Computed values

- C6H4O4N2·H2O (P-1): DD-RSH-CAM theoretical energy by which the lowest direct gap exceeds the band gap with the DD-RSH-CAM functional 0.03 eV